First-principles data

At the r2SCAN+U level, orthorhombic LMP in No. 63 shows a magnetic moment of 0.00 μB per formula unit.